Calculated properties

LaBiO3 [No. 161] by DFT-r2SCAN (remark: signs depend on the cell's orientation) => second-harmonic coefficient (d33) 5.34 pm/V, second-harmonic coefficient (d31) 4.96 pm/V, second-harmonic coefficient (d22) 2.59 pm/V
Sr3Mo2N6 [Imm2] by DFT-r2SCAN (remark: signs depend on the cell's orientation) => second-harmonic coefficient (d31) -34.7 pm/V, second-harmonic coefficient (d32) -3.24 pm/V, second-harmonic coefficient (d33) -3.05 pm/V
DyNiBi [No. 216] by DFT-r2SCAN (remark: signs depend on the cell's orientation) => second-harmonic coefficient (d14) -826 pm/V
MgZnTi2O6 [No. 146] by DFT-r2SCAN (remark: signs depend on the cell's orientation) => second-harmonic coefficient (d11) 2.39 pm/V, second-harmonic coefficient (d33) 1.80 pm/V, second-harmonic coefficient (d22) -1.51 pm/V, second-harmonic coefficient (d31) 0.82 pm/V
CaP2N4 [No. 9] by DFT-r2SCAN (remark: signs depend on the cell's orientation) => second-harmonic coefficient (d31) -4.66 pm/V, second-harmonic coefficient (d12) -2.97 pm/V, second-harmonic coefficient (d33) 2.59 pm/V, second-harmonic coefficient (d32) 1.50 pm/V, second-harmonic coefficient (d11) 0.57 pm/V, second-harmonic coefficient (d13) -0.28 pm/V